Calculated properties

Within r2SCAN, Co5Ni3 [P63/mmc] is found to have a cell volume V of 170.4 Å³, a number of formula units Z of 2 and a volume per atom of 10.65 Å³.
Within BEEF-vdW, MoNbRuCu [P2/m] is found to have a cell volume V (Z = 1) of 60.17 Å³.